[HSE06+D3] copper indium phosphorus selenide in P-31c, no. 163: formation energy from the elements = -0.30 eV per atom
[r2SCAN] nickel platinum silicide Ni3PtSi4 in Pm, no. 6: formation energy from the elements = -0.52 eV per atom
[r2SCAN] Hf2TaC2N in P6_3/mmc, no. 194: formation energy from the elements = -1.31 eV per atom
[r²SCAN+rVV10] C2H15MgNO11S in P-1, no. 2: formation energy from the elements = -1.16 eV per atom
[MACE-MPA-0 (machine-learned potential)] lanthanum scandium aluminum oxide La2ScAlO6 in I4/m, no. 87: formation energy from the elements = -3.55 eV per atom
[PET-MAD-S 1.6 (machine-learned potential)] CaTl2Bi2 in P63/mmc: formation energy from the elements = -0.27 eV per atom
[RPA@r²SCAN] Ti2TaNi intermetallic in P4/mmm, no. 123: formation energy from the elements = -0.17 eV per atom
[r2SCAN] Hf4TcZn3 in P4/mmm: formation energy from the elements = -0.37 eV per atom
[r2SCAN] ZnAlPS in R3m, no. 160: formation energy from the elements = -0.87 eV per atom
[r2SCAN] PdRhIn2 in Fm-3m: formation energy from the elements = -0.51 eV per atom
[r²SCAN+rVV10] Ni3MnSe8 in R-3m: formation energy from the elements = -0.39 eV per atom
[r²SCAN+rVV10] copper tin chloride Cu2Sn3Cl8 in C2/m, no. 12: formation energy from the elements = -0.96 eV per atom
[r2SCAN] GaAl3PSb3 in R3m, no. 160: formation energy from the elements = -0.28 eV per atom
[WC] AuAgIn4 intermetallic in P4/mmm, no. 123: formation energy from the elements = -0.16 eV per atom
[WC] lithium strontium sulfide Li2SrS2 in P-3m1, no. 164: formation energy from the elements = -1.79 eV per atom
[r²SCAN+rVV10] Y6Rh2Te3S in C2/m: formation energy from the elements = -1.44 eV per atom
[OFR2] Ag2AsF8 in C2/m, no. 12 (remark: doubtful: it includes the strain energy of another functional's geometry): formation energy from the elements = -1.60 eV per atom
[r²SCAN+U] Ni3Ga2GeO8 in P213: formation energy from the elements = -1.75 eV per atom
[r²SCAN+SOC] Mg3Sc2 intermetallic in R-3m, no. 166: formation energy from the elements = 0.02 eV per atom
[WC] ZrV3C2N2 in Pmmm (remark: doubtful: it includes the strain energy of another functional's geometry): formation energy from the elements = -1.08 eV per atom
[r2SCAN] IrSbTe in P2_13, no. 198: formation energy from the elements = -0.48 eV per atom
[r2SCAN] BaCu5In2 intermetallic in Immm, no. 71: formation energy from the elements = -0.01 eV per atom
[r2SCAN] lithium lead triiodide in P-3, no. 147: formation energy from the elements = -0.99 eV per atom
[r2SCAN] tetragonal LiYO2 in I4_1/amd, no. 141: formation energy from the elements = -3.15 eV per atom